Calculated properties

r2SCAN with HSE06 band edges predicts that a-HfO₂ with a BaSi overlayer (remark: a learned potential made the glass; doubtful) has a hole barrier of 4.536 eV.
r²SCAN predicts that Sc₃Ru₂PtGa₃ in P6̄2m has a wavelength (dip in reflectance) of 610 nm and a reflectance (dip in reflectance) of 44 %.
r2SCAN with HSE06 band edges gives lithium at the zinc position in ordered Mg₀.₇₅Zn₀.₂₅O in Cm (under the most favorable growth conditions for the defect) (remark: further charges may be stable) a formation energy with Fermi level at valence band top (charge 0) of 1.45 eV and a formation energy with Fermi level at valence band top (charge -1) of 2.98 eV.
r²SCAN predicts that ZnSi₂P₃ in Imm2 has a mean Bader basin volume (Zn) of 14.1 Å³, a mean Bader basin volume (Si) of 10.6 Å³ and a mean Bader basin volume (P) of 25.6 Å³.
r2SCAN+U predicts that a neutral oxygen vacancy in Lu₂MnTiO₆ in P2₁/c (oxygen chemical potential at its upper limit) has a formation energy of 6.4 eV.
PBEsol predicts that BaZrSb₂O₈ in P3̄m1 has a lowest optical phonon at the zone centre (negative if imaginary) of -76.18 cm⁻¹, a mean electronic relative permittivity of 3.709, a long-wavelength refractive index (mean over directions) of 1.926 and a birefringence (extraordinary less ordinary index) of -0.045.
r²SCAN predicts that YIrAl in Pnma has a states at Fermi level with spin-orbit coupling of 0.53 per eV per atom and a cohesive energy with spin-orbit coupling of 5.69 eV/atom.
r2SCAN with HSE06 band edges predicts that lanthanum at the calcium position in calcium pyrovanadate in C2/m (remark: further charges may be stable) has a transition level above valence band (+1/0) of 3.61 eV and a transition level below conduction band (+1/0) of 1.16 eV.
r²SCAN gives BaZn₂Ge₂ in P4/nmm a permittivity at 633 nm (ε1) of 11 and a permittivity at 633 nm (ε2) of 18.
HSE06 predicts that Sr4FeO6 in C2/c has a calculated least direct gap of 1.93 eV.
r²SCAN gives ordered Mg₀.₅Cd₀.₅O in R3m an electron Frohlich coupling of 0.866, an electron polaron binding of 59 meV, an electron polaron mass of 0.30 m_e, a hole Frohlich coupling of 2.50, a hole polaron binding of 178 meV and a hole polaron mass of 4.8 m_e.
r²SCAN predicts that CuMg₄O₅ in I4/mmm has an elastic constant (C11) of 333 GPa, an elastic constant (C12) of 61.9 GPa, an elastic constant (C13) of 114 GPa, an elastic constant (C33) of 310 GPa, an elastic constant (C44) of 135 GPa and an elastic constant (C66) of 89.1 GPa.
r2SCAN with HSE06 band edges predicts that ZrGa2 on AlGaN2(10-10) (remark: this method failed its lab check) has an electron barrier of 1.53 eV and a hole barrier of 2.65 eV.
r²SCAN predicts that a HfTi₄N₄(001) slab in I4/m has a work function of 2.8 eV.
r2SCAN+rVV10 predicts that Bi₂WTe₅ in P1̄ has a density of 8.10 g/cm³, an energy above competing phases of 52 meV/atom, a cohesive energy of 3.41 eV/atom and a states at Fermi level of 0.09 per eV per atom.
r2SCAN+U+rVV10 predicts that NaTlCuCl6 in C2 has a mean Bader basin volume (Na) of 9.5 Å³, a mean Bader basin volume (Tl) of 17.7 Å³, a mean Bader basin volume (Cu) of 10.6 Å³ and a mean Bader basin volume (Cl) of 29.9 Å³.